DFT results

Compound, Space group, Method, Result
YNbPd2Se5, "P1, no. 1", r²SCAN+rVV10, cell volume V 1637 Å³; number of formula units Z 8
Ac2NbO4N, Pnma, r²SCAN+rVV10, cell volume V 549.8 Å³; number of formula units Z 4; volume per atom 17.18 Å³
CuAu-type InGaP2, -, DFT-LDA, cell volume V (4 atoms) 88.83 Å³; volume per atom 22.21 Å³
SnSi9, "I-4, no. 82", DFT (r2SCAN), cell volume V 426.0 Å³; number of atoms in the cell 20
K2Ga6Sn7Sb4, "F-43m, no. 216", r²SCAN+rVV10, cell volume V (Z = 8) 4823 Å³
Ba2PbTi3O9, "P-3m1, no. 164", DFT (PBEsol), cell volume V 185.3 Å³; number of atoms in the cell 15
Sr2NiCuSb2, "P-6m2, no. 187", SevenNet-l3i5 (machine-learned potential), cell volume V 155.1 Å³; number of atoms in the cell 6
Ge4SiTe5, "R3m, no. 160", r²SCAN+rVV10, cell volume V (hexagonal axes) 810.3 Å³; number of atoms in the cell 30; volume per atom 27.01 Å³
Sc3InGa2Al2O12, "R3, no. 146", DFT (PBE), "cell volume V (hexagonal axes, Z = 3) 640.4 Å³; volume per atom 10.67 Å³"
Ga4P3As, Amm2, DFT (PBE), cell volume V 351.0 Å³; number of formula units Z 2
Zn4Te3S, "Amm2, no. 38", OFR2, cell volume V 428.0 Å³; number of formula units Z 2
vacancy-ordered double perovskite Cs2PtBr6, Fm-3m, WC, cell volume V 1127 Å³; number of atoms in the cell 36; volume per atom 31.31 Å³
Ti2Ni3Cu3, "R32, no. 155", DFT (r2SCAN), cell volume V (hexagonal axes) 292.5 Å³; number of formula units Z 3
Ga5N2AsSb2, "I-4m2, no. 119", DFT (PBEsol), cell volume V (Z = 2) 389.7 Å³
Ni9Pt2Pd, "P4/mmm, no. 123", SevenNet-l3i5 (machine-learned potential), cell volume V 145.9 Å³; number of formula units Z 1; volume per atom 12.15 Å³
CsLiMg3(BF4)8, "P-1, no. 2", DFT (r2SCAN), cell volume V (45 atoms) 707.9 Å³; volume per atom 15.73 Å³
BaAu2Si, "Pmmn, no. 59", hybrid DFT (HSE06), cell volume V (8 atoms) 205.3 Å³; volume per atom 25.66 Å³
NbReS3Se, "P3m1, no. 156", r²SCAN+rVV10, cell volume V 115.3 Å³; number of atoms in the cell 6
NaH2N, "P-421m, no. 113", PET-OMat-S+D3(BJ) (machine-learned potential), cell volume V 75.80 Å³; number of formula units Z 2; volume per atom 9.475 Å³
SrZrAs2O8, "C2/m, no. 12", hybrid DFT (HSE06), cell volume V (24 atoms) 365.9 Å³
Ni3In2Se2, R-3m, DFT (PBE), cell volume V (hexagonal axes) 371.1 Å³; number of atoms in the cell 21
MgNb2O6, "Pbcn, no. 60", hybrid DFT (HSE06), cell volume V (36 atoms) 406.8 Å³; volume per atom 11.30 Å³
Li3Al2GaO6, "C2/m, no. 12", r²SCAN+D4, cell volume V (24 atoms) 196.5 Å³
Gd(OH)3, "P21, no. 4", r²SCAN+rVV10, cell volume V 120.5 Å³; number of formula units Z 2; volume per atom 8.610 Å³